{"compound": "Pb₃TlSe₄", "space_group": "Pm3̄m", "method": "PBEsol with the coupling to phonons", "electronic heat capacity coefficient γ_el [mJ/(mol K²)]": 13.38}
{"compound": "Pt₅Ac₃", "space_group": "P6̄2m", "method": "PBEsol with the coupling to phonons", "electronic heat capacity coefficient γ_el [mJ/(mol K²)]": 9.74}
{"compound": "La₂NBr", "space_group": "P6₃/mmc", "method": "PBEsol with the coupling to phonons", "electronic heat capacity coefficient γ_el [mJ/(mol K²)]": 2.38}
{"compound": "Ca₃Li₄Si₄", "space_group": "Immm", "method": "PBEsol with the coupling to phonons", "electronic heat capacity coefficient γ_el [mJ/(mol K²)]": 33.97}